Simulation summary

r²SCAN+rVV10 gives C₇H₇LaN₂O₈ (011̄) (space group P1̄) (O termination above H (out of HN), CH, O (out of HO), a half layer of C, CO, H (out of HO), N (out of HN), N and C) a surface energy of 0.5 J/m2.

r2SCAN meta-GGA gives Bi in place of Si at the interface of PtSi(001) on Si(001) (0.84×10¹⁴ per cm²) (remark: an idealized interface; this method failed its lab check) an energy relative to the main interface site (in place of Si, in the interior of Si) of 1.38 eV, an energy relative to the main interface site (in place of Si, in the seventh atomic layer of Si) of 1.16 eV, an energy relative to the main interface site (in place of Si, in the third atomic layer of Si) of 0.56 eV, an energy relative to the main interface site (in place of Si, in the first atomic layer of Si) of 0.00 eV and an energy relative to the main interface site (in place of Si, in the interior of PtSi) of 2.18 eV.

HSE06 hybrid DFT gives C₁₃H₁₆N₂O₉ (space group P2₁) a calculated band gap of 4.8 eV.

r2SCAN meta-GGA gives Al₂HfMn₃ (space group P4/mmm) (under +5.4% shear between [100] and [001]) a calculated band gap of 0.0 eV.